First-principles data

When orthorhombic CoNi₂Si₆ in Immm is calculated with SCAN, the density of states N(E) averaged over approximately EF ± 0.4 eV is 0.146 states/eV per atom.
When Li substituting for Pt (LiPt) (site 2 of 3) in monoclinic AgAu₂Pt₃ in C2 (with 8.33% lithium) is calculated with r²SCAN, the density of states N(E) averaged over approximately EF ± 0.4 eV is 0.653 states/eV per atom.
We ran LDA on tetragonal Ca₃Cl₂Cu₂O₄ in I4/mmm (-2.4% strain applied along the [001] axis) and found that its density of states N(E) averaged over approximately EF ± 0.4 eV is 0.144 states/eV per atom.
When monoclinic Nb₂O₈TiV in Cm (-1.5% strain applied along the [010] axis) is calculated with GGA-PBEsol (remark: doubtful: the average over energy may be far from the value at the Fermi level itself, and can even change the other way), the density of states N(E) averaged over approximately EF ± 0.4 eV is 0.403 states/eV per atom and the near-EF spin polarization is 56.56 %.
We ran GGA-PBEsol on a neutral Ag vacancy in W3Ag in P2/m (24-atom cell) and found that its density of states N(E) averaged over approximately EF ± 0.4 eV is 0.691 states/eV per atom.
When trigonal As₃B₂Sb in P3̄m1 is calculated with PBE+D3, the density of states N(E) averaged over approximately EF ± 0.4 eV is 0.311 states/eV per atom.